First-principles data

Compound	Symmetry	System	Theory	Remark	Surface energy γ [J/m^2]
Ge3LaV	P63/mmc	(10-10)-oriented surface	DFT (r2SCAN)	-	1.22
magnesium niobate	P42/mnm	(211)-oriented surface	DFT (r2SCAN)	-	1.18
Dy2Ni3B6	Cmmm	(110) surface, ending in 2 B over Dy	DFT (r2SCAN)	-	2.57
Al3B2As5	Imm2	(100) surface, 5.6 Å film	DFT (r2SCAN)	-	0.89
Al4Be2Ga2O11	C2/c	(310)-oriented surface	DFT (r2SCAN)	may be polar	2.16
NbPRh	Pnma	(110)-oriented surface	DFT (r2SCAN)	-	1.98
TiAl2Si	P42/mmc	(001) surface	DFT (r2SCAN)	-	1.70
α-nickel molybdate	-	(11-1)-oriented surface, outermost layer 3 O, subsurface Mo	r²SCAN+U	-	0.90
I10RuY6	P-1	(010)-oriented surface, outermost layer I, subsurface I and YI	r²SCAN+rVV10	-	0.17
InRhY	P-62m	(10-10)-oriented surface, outermost layer Y, subsurface Rh	DFT (r2SCAN)	-	1.36
B3Ba3FO9Zn2	Pnma	(100)-oriented surface	DFT (r2SCAN)	-	0.66
Al4InN5	Cmc21	(530)-oriented surface	r²SCAN+rVV10	-	2.43
Ba3Pd4Zn4	I-43m	(100)-oriented surface, t_film = 7.9 Å	r²SCAN+SOC	-	0.84
BaHf2F11	Ibam	(010) surface, ending in half a plane of BaF over 2 F	DFT (r2SCAN)	-	0.34
La2SiZn	P21/m	(010)-oriented surface, t_film = 8.2 Å	DFT (PBEsol)	-	1.07
HgPb3	Pm-3m	(111)-oriented surface	DFT (r2SCAN)	-	0.32